DFT results

## Ba2PI [R-3m], element: Ba
r²SCAN+rVV10, harmonic results
r2SCAN ratio of the top to the bottom of the first phonon gap (1 if gapless): 1.25
ZPVE (r²SCAN): 19.4 meV atom⁻¹
r2SCAN vibrational entropy at 298 K: 184.8 J/(mol K)
average vibrational frequency of Ba (r2SCAN): 83 cm⁻¹
mean force constant of Ba (r2SCAN): 63 N/m
r2SCAN rms vibrational amplitude of Ba per Cartesian direction at 0 K: 0.0415 Å